DFT (r2SCAN) run on orthorhombic Mo5TeO16, (201) facet (remark: may be polar) finished: γ_surf = 0.59 J/m²
DFT (r2SCAN) run on CdSn4Te5 (I4/m, tetragonal), (100) facet, 4.9 Å film (remark: doubtful: it includes the strain energy of another functional's geometry) finished: γ_surf = 0.29 J/m²
DFT (r2SCAN) run on TiGe2 (P6222), (11-21) surface finished: γ_surf = 1.35 J/m²
DFT (r2SCAN) run on Ca6N3IBr2 (P-3m1), (0001) surface, another cut (remark: may be polar) finished: γ_surf = 1.19 J/m²
hybrid DFT (HSE06) run on Mg2CuInS4 (I-42m, tetragonal), (100) facet, 5.6 Å film finished: γ_surf = 1.03 J/m²
DFT (r2SCAN) run on HgCd5O6 (C2/m, monoclinic), (11-1) facet, terminated by O over 2 Cd finished: γ_surf = 0.85 J/m²
r2SCAN+rVV10 run on ZrS3 (P21/m, monoclinic), (101) facet, terminated by S over S and ZrS finished: γ_surf = 0.41 J/m²
r2SCAN+rVV10 run on BeGeP2 (I-42d, tetragonal), (213) facet (remark: may be polar) finished: γ_surf = 1.45 J/m²
r2SCAN+D3(BJ) run on MoRh4Pt4 (I4/mmm, tetragonal), (100) facet, 8.2 Å film (remark: doubtful: it includes the strain energy of another functional's geometry) finished: γ_surf = 3.07 J/m²
DFT (r2SCAN) run on NiSi64 (R-3m, rhombohedral), (12-32) facet, no spin finished: γ_surf = 1.52 J/m²
DFT (r2SCAN) run on FeCo10B3 (Fm-3m, cubic), (111) facet finished: γ_surf = 2.44 J/m²
DFT (r2SCAN) run on NbCoB2 (Pnma), (001) surface, ending in B over Nb finished: γ_surf = 2.73 J/m²
DFT (r2SCAN) run on Mg3BN3 (P4/mmm), (211) surface, ending in half a plane of Mg over Mg and N finished: γ_surf = 1.15 J/m²
DFT (r2SCAN) run on ordered Au2Te0.0625S0.9375 (P-43m, cubic), (211) facet (remark: may be polar) finished: γ_surf = 0.55 J/m²
r2SCAN+rVV10 run on AgZn2AlTe4 (I-42m, tetragonal), (110) facet finished: γ_surf = 0.44 J/m²
r2SCAN+rVV10 run on Pd6TeS8 (Fm-3m, cubic), (311) facet finished: γ_surf = 0.71 J/m²
DFT (r2SCAN) run on MoPd (Pmma), (001) surface finished: γ_surf = 2.11 J/m²
r2SCAN+U+rVV10 run on MoB2O6 (Pbcm), (100) surface finished: γ_surf = 0.27 J/m²
DFT (r2SCAN) run on V3Cr2GaSn2 (I4/m, tetragonal), (101) facet finished: γ_surf = 1.43 J/m²
PET-MAD-S 1.6 (machine-learned potential) run on TaMo2N3 (P-31m, trigonal), (10-10) facet, 12.9 Å film finished: γ_surf = 2.63 J/m²
DFT (r2SCAN) run on Cu8Mg4Ge4Te15Se (Cm, monoclinic), (010) facet finished: γ_surf = 0.42 J/m²
DFT (r2SCAN) run on SrPd2Ge (R-3m, rhombohedral), (0001) facet finished: γ_surf = 0.95 J/m²
DFT (r2SCAN) run on SrMg3Ga2 (C2/m, monoclinic), (51-2) facet finished: γ_surf = 0.78 J/m²
DFT (r2SCAN) run on Hf3Sn2 (P4/mbm, tetragonal), (221) facet finished: γ_surf = 1.40 J/m²